Calculated properties

PdPtCuAl in No. 47 by r2SCAN -> E_hull 7 meV/atom, cohesive energy per atom 5.01 eV per atom, Fermi-level density of states 0.16 per eV per atom, Sommerfeld parameter γ from the bare DOS at E_F 1.52 mJ/(mol K²), calculated density 11.92 g cm⁻³, energy of formation including the spin-orbit interaction -0.677 eV per atom
Li2HfAl9 in P4/mmm by r2SCAN -> E_hull 4 meV/atom, cohesive energy per atom 3.69 eV per atom, Fermi-level density of states 0.29 per eV per atom, Sommerfeld parameter γ from the bare DOS at E_F 8.3 mJ/(mol K²), calculated density 3.71 g cm⁻³, energy of formation including the spin-orbit interaction -0.206 eV per atom
ZrVCo in No. 38 by r2SCAN -> E_hull 69 meV/atom, cohesive energy per atom 5.17 eV per atom, Fermi-level density of states 0.83 per eV per atom, Sommerfeld parameter γ from the bare DOS at E_F 5.85 mJ/(mol K²), calculated density 7.36 g cm⁻³
Sc2HfZn2 in No. 63 by r2SCAN -> E_hull 83 meV/atom, cohesive energy per atom 3.71 eV per atom, Fermi-level density of states 0.92 per eV per atom, Sommerfeld parameter γ from the bare DOS at E_F 10.85 mJ/(mol K²), calculated density 6.92 g cm⁻³, energy of formation including the spin-orbit interaction -0.244 eV per atom
La3PtAg in C2/m by r2SCAN -> E_hull 63 meV/atom, cohesive energy per atom 4.67 eV per atom, Fermi-level density of states 0.79 per eV per atom, Sommerfeld parameter γ from the bare DOS at E_F 9.30 mJ/(mol K²), calculated density 8.02 g cm⁻³, energy of formation including the spin-orbit interaction -0.588 eV per atom
Y6InGe2Te3 in C2/m by r2SCAN+rVV10 -> E_hull 73 meV/atom, cohesive energy per atom 4.97 eV per atom, Fermi-level density of states 0.32 per eV per atom, Sommerfeld parameter γ from the bare DOS at E_F 9.0 mJ/(mol K²), calculated density 5.79 g cm⁻³, energy of formation including the spin-orbit interaction -1.274 eV per atom
Ir2CuSn4 in No. 166 by r2SCAN -> E_hull 64 meV/atom, cohesive energy per atom 4.65 eV per atom, Fermi-level density of states 0.37 per eV per atom, Sommerfeld parameter γ from the bare DOS at E_F 6.16 mJ/(mol K²), calculated density 10.79 g cm⁻³, energy of formation including the spin-orbit interaction -0.181 eV per atom
Hf2Ni3Pt3 in No. 47 by r2SCAN -> E_hull 13 meV/atom, cohesive energy per atom 6.31 eV per atom, Fermi-level density of states 0.14 per eV per atom, Sommerfeld parameter γ from the bare DOS at E_F 2.56 mJ/(mol K²), calculated density 16.04 g cm⁻³, energy of formation including the spin-orbit interaction -0.836 eV per atom
Ca3N in No. 193 by r2SCAN+rVV10 -> E_hull 28 meV/atom, cohesive energy per atom 3.53 eV per atom, Fermi-level density of states 0.46 per eV per atom, Sommerfeld parameter γ from the bare DOS at E_F 4.32 mJ/(mol K²), calculated density 1.91 g cm⁻³
Ba4BiOTe in Cmcm by r2SCAN+rVV10 -> E_hull 70 meV/atom, cohesive energy per atom 4.22 eV per atom, Fermi-level density of states 0.68 per eV per atom, Sommerfeld parameter γ from the bare DOS at E_F 11.20 mJ/(mol K²), calculated density 5.91 g cm⁻³, energy of formation including the spin-orbit interaction -1.807 eV per atom
CaAuInGa in No. 38 by r2SCAN -> E_hull 27 meV/atom, cohesive energy per atom 3.30 eV per atom, Fermi-level density of states 0.26 per eV per atom, Sommerfeld parameter γ from the bare DOS at E_F 2.48 mJ/(mol K²), calculated density 8.10 g cm⁻³, energy of formation including the spin-orbit interaction -0.628 eV per atom
Zr6NbPd5 in Immm by r2SCAN -> E_hull 78 meV/atom, cohesive energy per atom 5.59 eV per atom, Fermi-level density of states 0.96 per eV per atom, Sommerfeld parameter γ from the bare DOS at E_F 27.2 mJ/(mol K²), calculated density 8.65 g cm⁻³